With r²SCAN+rVV10, we obtain for stannite Cu2MnSnSe4 a volume of the conventional unit cell (16 atoms) of 373.3 Å³.

With r²SCAN, we obtain for Ca3SiO4I2 (#2) a volume of the conventional unit cell (Z = 2) of 443.0 Å³.

Calculations on Zr2VAlN2 (#44) with r²SCAN yield a volume of the conventional unit cell of 166.8 Å³ and a number of atoms in the cell of 12.

With r²SCAN, we obtain for Sc3MgIn4 (#139) a volume of the conventional unit cell (16 atoms) of 353.9 Å³.

With HSE06+D3(BJ), we obtain for Ca4H2F2BrCl3 (#42) a volume of the conventional unit cell of 809.5 Å³ and a number of formula units Z of 4.

With r²SCAN+rVV10, we obtain for GeF2 (P212121) (remark: doubtful: two programs disagree under rev-vdW-DF2) a volume of the conventional unit cell (Z = 4) of 178.6 Å³.

With HSE, we obtain for paraelectric LiNbO3 a volume of the conventional unit cell (hexagonal axes, 30 atoms) of 315.0 Å³ and a volume per atom of 10.50 Å³.

Calculations on MgZn2O3 (#139) with GGA-PBEsol yield a volume of the conventional unit cell of 115.2 Å³, a number of formula units Z of 2 and a volume per atom of 9.603 Å³.

With PET-OMat-S (machine-learned potential), we obtain for BaCa2S3 (#164) a volume of the conventional unit cell of 159.3 Å³, a number of atoms in the cell of 6 and a volume per atom of 26.55 Å³.

Calculations on NO2F (#42) with r²SCAN+rVV10 yield a volume of the conventional unit cell (Z = 4) of 209.0 Å³.

Calculations on Co3FeS4 (#215) with r²SCAN yield a volume of the conventional unit cell of 145.2 Å³ and a number of atoms in the cell of 8.

With r²SCAN, we obtain for Ba2ZrTiO6 (P4mm) a volume of the conventional unit cell of 139.5 Å³ and a number of atoms in the cell of 10.

With GGA-PBEsol, we obtain for Sr2TiPbO6 (#225) a volume of the conventional unit cell (Z = 4) of 534.4 Å³.

With rev-vdW-DF2, we obtain for GeBi3GaTe7 (#156) a volume of the conventional unit cell of 380.4 Å³ and a number of formula units Z of 1.

Calculations on marcasite-type OsP2 (Pnnm) with GGA-PBEsol yield a volume of the conventional unit cell of 87.33 Å³ and a number of atoms in the cell of 6.

With r²SCAN, we obtain for Na9Al7O14 (#164) a volume of the conventional unit cell (Z = 1) of 311.4 Å³.

With GGA-PBEsol, we obtain for YScTe4 (C2) a volume of the conventional unit cell of 329.2 Å³ and a number of atoms in the cell of 12.

With GGA-PBEsol, we obtain for LiO (#136) a volume of the conventional unit cell of 77.30 Å³, a number of atoms in the cell of 8 and a volume per atom of 9.663 Å³.

With r²SCAN+rVV10, we obtain for TlTbS2 (#194) a volume of the conventional unit cell of 206.9 Å³ and a number of formula units Z of 2.

With r²SCAN+rVV10, we obtain for BaTiBi3 (#194) a volume of the conventional unit cell (10 atoms) of 313.0 Å³.

Calculations on Ga2NP (Pmc21) with PET-OMAD-S (machine-learned potential) yield a volume of the conventional unit cell of 122.2 Å³, a number of formula units Z of 2 and a volume per atom of 15.28 Å³.

With r²SCAN+SOC, we obtain for Ca6BiSiN2 (Fm-3m) a volume of the conventional unit cell of 901.9 Å³, a number of formula units Z of 4 and a volume per atom of 22.55 Å³.

With r²SCAN+rVV10, we obtain for Bi2AlS4Br (C2/m) a volume of the conventional unit cell of 379.7 Å³, a number of formula units Z of 2 and a volume per atom of 23.73 Å³.

With PET-OMat-S (machine-learned potential), we obtain for Ni4GeSi (#31) a volume of the conventional unit cell (12 atoms) of 137.3 Å³ and a volume per atom of 11.44 Å³.

With r²SCAN, we obtain for full-Heusler Fe2NbAl a volume of the conventional unit cell of 202.7 Å³, a number of formula units Z of 4 and a volume per atom of 12.67 Å³.

With r²SCAN, we obtain for L12 TiPt3 (Pm-3m) a volume of the conventional unit cell (Z = 1) of 60.45 Å³.

Calculations on Mn2PdNiSb2 (#160) with GGA-PBEsol yield a volume of the conventional unit cell (hexagonal axes) of 319.5 Å³ and a number of atoms in the cell of 18.

Calculations on Cu2ZnZrSe4 (I-4) with HSE yield a volume of the conventional unit cell (16 atoms) of 377.5 Å³.

With GGA-PBEsol, we obtain for CrCdAlF6 (#149) (remark: doubtful: it relaxed to a cell whose proportions differ from the given one's by over 8%) a volume of the conventional unit cell of 131.7 Å³ and a number of formula units Z of 1.

Calculations on ScYN2 (P4mm) with r²SCAN yield a volume of the conventional unit cell (Z = 3) of 157.6 Å³.

Calculations on HfNb2VC4 (#123) with r²SCAN+SOC yield a volume of the conventional unit cell of 88.28 Å³ and a number of atoms in the cell of 8.

With r²SCAN+U, we obtain for tetragonal SnO a volume of the conventional unit cell (4 atoms) of 71.60 Å³.